TiVS2 [P-3m1] was studied in r2SCAN meta-GGA, where its unit cell volume equals 62.60 Å³ and its number of atoms in the cell equals 4.

B₂BeCo₃Mn₃ [P6̄] was studied in DFT (PBE), where its unit cell volume (9 atoms) equals 86.49 Å³ and its volume per atom equals 9.610 Å³.

Within r2SCAN meta-GGA, CoNi6Ga [P4/mmm] is found to have a unit cell volume (8 atoms) of 86.88 Å³.

Sr3CuZn3 [C2/m] was studied in r2SCAN meta-GGA, where its unit cell volume (Z = 4) equals 766.9 Å³ and its volume per atom equals 27.39 Å³.

AlB2-type yttrium diboride [P6/mmm] was studied in r2SCAN meta-GGA, where its unit cell volume equals 36.45 Å³ and its number of atoms in the cell equals 3.

Within DFT (PBEsol), MnZn [P4/mmm] is found to have a unit cell volume of 25.51 Å³ and a number of formula units Z of 1.

Al₃Au₄Y₂Zn [P4̄m2] was studied in r2SCAN meta-GGA, where its unit cell volume (10 atoms) equals 194.5 Å³.

Within r²SCAN+rVV10, Br₅K₂Rh [Cmcm] is found to have a unit cell volume of 1006 Å³, a number of formula units Z of 4 and a volume per atom of 31.44 Å³.

Within PET-OMat-S (machine-learned potential), GeMoSi₃W [P4mm] is found to have a unit cell volume of 84.30 Å³ and a number of formula units Z of 1.

Within RPBE, NbTaC [R3m] is found to have a unit cell volume (hexagonal axes, 9 atoms) of 129.4 Å³.

MgO₈P₂Si [C2/m] was studied in DFT (PBEsol), where its unit cell volume (24 atoms) equals 241.3 Å³.

Within rev-vdW-DF2, AgClNP [R3m] is found to have a unit cell volume (hexagonal axes) of 183.0 Å³ and a number of formula units Z of 3.

Within r2SCAN meta-GGA, PdPt₉Sc₂ [P4/mmm] is found to have a unit cell volume of 186.8 Å³ and a number of formula units Z of 1.

AlLa₂O₆Sc [P6̄m2] was studied in DFT (PBE), where its unit cell volume equals 145.4 Å³ and its number of atoms in the cell equals 10.

face-centered cubic zirconium was studied in DFT (PBEsol), where its unit cell volume equals 88.88 Å³ and its number of atoms in the cell equals 4.

Within PET-MAD-S 1.6 (machine-learned potential), LuCuS2 [P3m1] is found to have a unit cell volume (4 atoms) of 77.41 Å³ and a volume per atom of 19.35 Å³.